First-principles data

κ-Hf9Re4B | r2SCAN meta-GGA | D_calc 14.98 g/cm³ | signed distance to the hull of all other phases (positive above) -24 meV atom⁻¹ | atomization energy per atom 7.06 eV per atom | DOS(E_F) 0.55 per eV per atom
tetragonal NbIr (P4/mmm, no. 123) | optB86b-vdW | elastic constant C13 197.1 GPa | elastic constant C33 458.8 GPa | elastic constant C44 141.9 GPa | orientationally averaged unscreened plasma frequency 7.811 eV | basal-plane Drude plasma energy ħω_p 7.860 eV | Drude ħω_p (c-axis component) 7.710 eV
orthorhombic Na2FeON (I2_12_12_1, no. 24) | r2SCAN meta-GGA | D_calc 3.46 g/cm³ | signed distance to the hull of all other phases (positive above) 118 meV atom⁻¹ | atomization energy per atom 3.66 eV per atom
hexagonal AgScS2 (P6_3mc, no. 186) | r2SCAN meta-GGA | ion-clamped dielectric constant 8.51
tetragonal RbKH2 (P4/mmm, no. 123) | DFT (PBE) | compression modulus 12 GPa
rock-salt tin monosulfide | optB86b-vdW | D_calc 5.12 g/cm³ | signed distance to the hull of all other phases (positive above) 40 meV atom⁻¹ | DOS(E_F) 0.01 per eV per atom; vs measured: SnS (orthorhombic, Pnma): density = 5.08 g/cm³
tetragonal YPd2Si2 (I4/mmm, no. 139), wavelength: 800, thickness: 10 | DFT (PBEsol) | minimum ħω_p over polarizations 4.63 eV | ω_p,mid/ω_p,max (principal values) 0.69 | optical reflectivity at a wavelength of 800 nm 65 % | −ε′/ε″ (800 nm) 0.64 | L* 76 | a* (+ red, − green) -1
D022 TaNi3 (I4/mmm, no. 139) | r2SCAN meta-GGA | transport spin polarization (negative if minority spins dominate) 0.0 % | smallest principal plasma frequency 4.04 eV | largest principal plasma frequency 4.49 eV | ρ_0λ 13.4 10⁻¹⁶ Ω m² | (ρλ)_min (best transport axis) 12.8 10⁻¹⁶ Ω m² | product of bulk resistivity and mean free path along the least favourable axis 14.7 10⁻¹⁶ Ω m²
cubic Sn5Si3 (P-43m, no. 215) | DFT (PBEsol) | compression modulus 55 GPa
NaBaPo3 (Cmcm) | r²SCAN+rVV10, for the best-conducting or the mean polarisation (remark: above a zero of ε1 at 3.99 eV that is too damped to count) | first plasmon energy E_p (best-conducting or mean polarisation) 11.14 eV
tetragonal BaPd2Bi2 (P4/nmm, no. 129) | r²SCAN+rVV10, for the best-conducting or the mean polarisation | first plasmon energy E_p (best-conducting or mean polarisation) 10.68 eV
cubic CoZnH3 (Pm-3m, no. 221) | r2SCAN meta-GGA | D_calc 6.23 g/cm³ | signed distance to the hull of all other phases (positive above) 201 meV atom⁻¹ | atomization energy per atom 2.46 eV per atom
CsTi2Cu2As3 (P-4m2) | r2SCAN meta-GGA | volume per atom 22.2 Å³ per atom
orthorhombic TlBi2CuTe4 (Cmc2_1, no. 36) | r²SCAN+rVV10 | D_calc 7.76 g/cm³ | signed distance to the hull of all other phases (positive above) 52 meV atom⁻¹ | atomization energy per atom 2.92 eV per atom
monoclinic thallium monosulfide (C2, no. 5) | r²SCAN with spin-orbit coupling | r2SCAN Rashba coefficient α_R at the CBM 0.60 eV Å | uniaxial spin fraction at the CB edge (r2SCAN) 84 % | overall weight of one spin axis in the CB-edge spin texture with the r2SCAN meta-GGA 83 % | r2SCAN VBM valley splitting 0.000 meV
cubic LiZrPdGa (F-43m, no. 216) | HSE06 hybrid DFT | calculated band gap 1.13 eV
monoclinic K2CuPtCl6 (P2_1, no. 4) | r²SCAN+rVV10 (remark: the magnetic order is undecided) | maximum local magnetic moment 0.58 μ_B | saturation magnetization 0.05 T | energy of the lowest non-ferromagnetic order relative to the ferromagnetic state 0.0 meV per magnetic atom
CuTiS2 (P-3m1) | WC | volume per atom 14.8 Å³ per atom
trigonal gallium(I) bromide (P-3m1, no. 164) | linear response in PBEsol | electron-phonon coupling strength 0.86
tetragonal ZrMnGeH (P4/nmm, no. 129) | r2SCAN meta-GGA | D_calc 7.15 g/cm³ | signed distance to the hull of all other phases (positive above) -3 meV atom⁻¹ | atomization energy per atom 4.33 eV per atom | DOS(E_F) 0.33 per eV per atom
monoclinic Be2CdZnSe4 (Cm, no. 8) | PET-OMat-S (machine-learned potential) | compression modulus 60 GPa
MoRuSi (Pnma) | r2SCAN meta-GGA | volume per atom 13.9 Å³ per atom
tetragonal Ti3RuC3 (P4/mmm, no. 123) | r2SCAN meta-GGA | total magnetic moment per atom 0.00 μB/atom
ReAg2Cl6 (R-3), neutral O interstitial, 36-atom cell | HSEsol (remark: not the ground state; doubtful) | calculated widest gap in the density of states around E_F 1.280 eV | calculated electronic gap between occupied and empty levels 1.280 eV | net spin magnetic moment per cell 8 μ_B | maximum atom-resolved spin moment 2.591 μ_B
elpasolite Rb2NaYF6 | HSE06 hybrid DFT | calculated minimum direct band gap 8.86 eV
BaSrZr2O6 (Fm-3m) | r2SCAN meta-GGA | total magnetic moment per atom 0.00 μB/atom
C (Fd-3m), -2% biaxial strain in the (001) plane | revPBE | calculated lowest direct band-gap energy E_dir 5.485 eV; vs measured: unstrained C (diamond, Fd-3m): smallest direct gap = 7.2 eV (298 K)
trigonal Pb2InSe2I (P3m1, no. 156) | r²SCAN+rVV10 | total magnetic moment per atom 0.00 μB/atom
Ti2Ag (I4/mmm), +3% biaxial strain in the (001) plane | EAM (force field) | volume per atom 18.2 Å³ per atom
V3B2C2 (R-3m) | DFT (PBE) | total magnetic moment per atom 0.00 μB/atom
monoclinic MnCrWO6 (C2, no. 5) | r²SCAN+U | calculated minimum direct band gap 1.33 eV
tetragonal Ni3PdS4 (P4_2/m, no. 84) | r2SCAN meta-GGA | D_calc 5.63 g/cm³ | signed distance to the hull of all other phases (positive above) 103 meV atom⁻¹ | atomization energy per atom 4.12 eV per atom | DOS(E_F) 0.10 per eV per atom